Simulation summary

## CsCo2O4 (I-4)
HSE results
total magnetic moment: 1.00 μB per formula unit